First-principles data

Crystal  Space group  System  Theory  Result
Ga2AlN3  Imm2  at 300 K  DFT (r2SCAN)  wavenumber below which vibrational modes carry 50% of the heat current 109 cm-1; wavenumber below which vibrational modes carry 90% of the heat current 205 cm-1
MnCr$_2$TeO$_8$  No. 65  evaluated at temperature T = 300 K  r²SCAN+U  wavenumber below which vibrational modes carry 50% of the heat current 108 cm-1; wavenumber below which vibrational modes carry 90% of the heat current 260 cm-1
CdIn$_2$GeAs$_4$  No. 121  evaluated at temperature T = 600 K  r²SCAN+rVV10  wavenumber below which vibrational modes carry 50% of the heat current 28 cm-1; wavenumber below which vibrational modes carry 90% of the heat current 81 cm-1
La$_2$SiO$_5$  No. 15  evaluated at temperature T = 600 K  DFT (r2SCAN)  wavenumber below which vibrational modes carry 50% of the heat current 38 cm-1; wavenumber below which vibrational modes carry 90% of the heat current 378 cm-1
AgZnCrF$_6$  No. 163  evaluated at temperature T = 300 K  r²SCAN+U  wavenumber below which vibrational modes carry 50% of the heat current 48 cm-1; wavenumber below which vibrational modes carry 90% of the heat current 204 cm-1
γ-LiAlSiO$_4$  -  evaluated at temperature T = 300 K  DFT (r2SCAN)  wavenumber below which vibrational modes carry 50% of the heat current 69 cm-1; wavenumber below which vibrational modes carry 90% of the heat current 194 cm-1
Ba4SrTe5  R-3m  at 300 K  r²SCAN+rVV10  wavenumber below which vibrational modes carry 50% of the heat current 52 cm-1; wavenumber below which vibrational modes carry 90% of the heat current 87 cm-1
BaSrAuAs  No. 216  evaluated at temperature T = 300 K  r²SCAN+rVV10  wavenumber below which vibrational modes carry 50% of the heat current 59 cm-1; wavenumber below which vibrational modes carry 90% of the heat current 111 cm-1
ErBO3  C2/c  at 300 K  DFT (r2SCAN)  wavenumber below which vibrational modes carry 50% of the heat current 54 cm-1; wavenumber below which vibrational modes carry 90% of the heat current 133 cm-1
Ge$_3$P$_4$  No. 215  evaluated at temperature T = 300 K  DFT (r2SCAN)  wavenumber below which vibrational modes carry 50% of the heat current 76 cm-1; wavenumber below which vibrational modes carry 90% of the heat current 136 cm-1
Sr$_3$CoN$_3$  No. 176  evaluated at temperature T = 300 K  DFT (r2SCAN)  wavenumber below which vibrational modes carry 50% of the heat current 49 cm-1; wavenumber below which vibrational modes carry 90% of the heat current 128 cm-1
Cu3GeO2(PO4)2  P21/m  at 300 K  DFT (r2SCAN)  wavenumber below which vibrational modes carry 50% of the heat current 52 cm-1